Compound, Space group, Method, "Electron-phonon coupling λ in r2SCAN, with any correction for spin-orbit coupling"
Sc2CuSi3, #69, linear response in r2SCAN, 0.24